Computed values

crystal & symmetry & system & theory & remark & result \\
\hline
Cu2Ga2TeS3 & C2 & holes & r2SCAN+SOC & The undoped crystal's own electrons and holes change the coefficient by 10 μV/K or more up to 10¹⁸ per cm³ at 900 K, and the second set's often at heavier doping and lower temperature too. Those values hang on the gap, and on giving electrons and holes the same relaxation time. r2SCAN usually makes a gap too narrow. HSE06 gives these bands a gap of 1.74 eV & Seebeck coefficient at 300 K (doping 1e+18 per cm³) 482 μV/K; Seebeck coefficient at 300 K (doping 1e+19 per cm³) 292 μV/K; Seebeck coefficient at 300 K (doping 1e+20 per cm³) 148 μV/K; Seebeck coefficient at 300 K (doping 1e+21 per cm³) 78 μV/K \\
ScGaO3 & No. 194 & holes & r2SCAN+SOC & - & Seebeck coefficient at 300 K (doping 1e+18 per cm³) 581 μV/K; Seebeck coefficient at 300 K (doping 1e+19 per cm³) 384 μV/K; Seebeck coefficient at 300 K (doping 1e+20 per cm³) 200 μV/K; Seebeck coefficient at 300 K (doping 1e+21 per cm³) 74 μV/K \\
HfZrO4 & P-4m2 & holes & r2SCAN+SOC & - & Seebeck coefficient at 300 K (doping 1e+18 per cm³) 780 μV/K; Seebeck coefficient at 300 K (doping 1e+19 per cm³) 581 μV/K; Seebeck coefficient at 300 K (doping 1e+20 per cm³) 384 μV/K; Seebeck coefficient at 300 K (doping 1e+21 per cm³) 197 μV/K \\
NaNbS2 & P63/mmc & electrons & r2SCAN+SOC & The undoped crystal's own electrons and holes change the coefficient by 10 μV/K or more up to 10¹⁹ per cm³ at 900 K, and the second set's often at heavier doping and lower temperature too. Those values hang on the gap, and on giving electrons and holes the same relaxation time. r2SCAN usually makes a gap too narrow. HSE06 gives these bands a gap of 1.12 eV & Seebeck coefficient at 300 K (doping 1e+18 per cm³) -592 μV/K; Seebeck coefficient at 300 K (doping 1e+19 per cm³) -395 μV/K; Seebeck coefficient at 300 K (doping 1e+20 per cm³) -209 μV/K \\
CaBi6V4O20 & No. 2 & holes & r2SCAN+SOC & - & Seebeck coefficient at 300 K (doping 1e+18 per cm³) 680 μV/K; Seebeck coefficient at 300 K (doping 1e+19 per cm³) 482 μV/K; Seebeck coefficient at 300 K (doping 1e+20 per cm³) 285 μV/K; Seebeck coefficient at 300 K (doping 1e+21 per cm³) 87 μV/K \\
PbZrS3 & No. 62 & holes & r2SCAN+SOC & - & Seebeck coefficient at 300 K (doping 1e+18 per cm³) 566 μV/K; Seebeck coefficient at 300 K (doping 1e+19 per cm³) 369 μV/K; Seebeck coefficient at 300 K (doping 1e+20 per cm³) 187 μV/K; Seebeck coefficient at 300 K (doping 1e+21 per cm³) 46 μV/K \\
Zn2GeS4 & No. 121 & n-type carriers & HSE06+SOC & - & Seebeck coefficient at 300 K (doping 1e+18 per cm³) -348 μV/K; Seebeck coefficient at 300 K (doping 1e+19 per cm³) -170 μV/K; Seebeck coefficient at 300 K (doping 1e+20 per cm³) -100 μV/K; Seebeck coefficient at 300 K (doping 1e+21 per cm³) -57 μV/K \\
Mg2NF & I41/amd & electrons & HSE06+SOC & - & Seebeck coefficient at 300 K (doping 1e+18 per cm³) -343 μV/K; Seebeck coefficient at 300 K (doping 1e+19 per cm³) -160 μV/K; Seebeck coefficient at 300 K (doping 1e+20 per cm³) -44 μV/K \\
Ag2SnTe2S & No. 36 & holes & r2SCAN+SOC & The undoped crystal's own electrons and holes change the coefficient by 10 μV/K or more up to 10¹⁹ per cm³ at 300 K, up to 10²⁰ at 600 K and up to 10²⁰ at 900 K, and the second set's often at heavier doping and lower temperature too. Those values, of which some even have their sign reversed, hang on the gap, and on giving electrons and holes the same relaxation time. r2SCAN usually makes a gap too narrow. HSE06 gives these bands a gap of 0.52 eV & Seebeck coefficient at 300 K (doping 1e+18 per cm³) 1 μV/K; Seebeck coefficient at 300 K (doping 1e+19 per cm³) 373 μV/K; Seebeck coefficient at 300 K (doping 1e+20 per cm³) 201 μV/K; Seebeck coefficient at 300 K (doping 1e+21 per cm³) 42 μV/K \\
Sn2Sb2Te4S & No. 164 & n-type carriers & HSE06+SOC & - & Seebeck coefficient at 300 K (doping 1e+18 per cm³) -211 μV/K; Seebeck coefficient at 300 K (doping 1e+19 per cm³) -104 μV/K; Seebeck coefficient at 300 K (doping 1e+20 per cm³) -88 μV/K \\
NaMgBO3 & No. 15 & holes & r2SCAN+SOC & - & Seebeck coefficient at 300 K (doping 1e+18 per cm³) 632 μV/K; Seebeck coefficient at 300 K (doping 1e+19 per cm³) 434 μV/K; Seebeck coefficient at 300 K (doping 1e+20 per cm³) 242 μV/K; Seebeck coefficient at 300 K (doping 1e+21 per cm³) 92 μV/K \\
In2Se3 & No. 164 & n-type carriers & HSE06+SOC & - & Seebeck coefficient at 300 K (doping 1e+18 per cm³) -419 μV/K; Seebeck coefficient at 300 K (doping 1e+19 per cm³) -227 μV/K; Seebeck coefficient at 300 K (doping 1e+20 per cm³) -77 μV/K \\
La3RhO6 & No. 148 & holes & HSE06+SOC & The holes are so heavy that they may hop rather than move in bands, which the calculation assumes & Seebeck coefficient at 300 K (doping 1e+18 per cm³) 728 μV/K; Seebeck coefficient at 300 K (doping 1e+19 per cm³) 529 μV/K; Seebeck coefficient at 300 K (doping 1e+20 per cm³) 331 μV/K; Seebeck coefficient at 300 K (doping 1e+21 per cm³) 134 μV/K \\
MgScRhO4 & No. 74 & n-type carriers & r2SCAN+SOC & - & Seebeck coefficient at 300 K (doping 1e+18 per cm³) -449 μV/K; Seebeck coefficient at 300 K (doping 1e+19 per cm³) -257 μV/K; Seebeck coefficient at 300 K (doping 1e+20 per cm³) -112 μV/K; Seebeck coefficient at 300 K (doping 1e+21 per cm³) -66 μV/K \\
Ca4Se3S & No. 123 & holes & r2SCAN+SOC & - & Seebeck coefficient at 300 K (doping 1e+18 per cm³) 477 μV/K; Seebeck coefficient at 300 K (doping 1e+19 per cm³) 286 μV/K; Seebeck coefficient at 300 K (doping 1e+20 per cm³) 124 μV/K; Seebeck coefficient at 300 K (doping 1e+21 per cm³) 29 μV/K \\
Ba3SrSi2O8 & No. 164 & holes & r2SCAN+SOC & - & Seebeck coefficient at 300 K (doping 1e+18 per cm³) 746 μV/K; Seebeck coefficient at 300 K (doping 1e+19 per cm³) 547 μV/K; Seebeck coefficient at 300 K (doping 1e+20 per cm³) 351 μV/K; Seebeck coefficient at 300 K (doping 1e+21 per cm³) 165 μV/K \\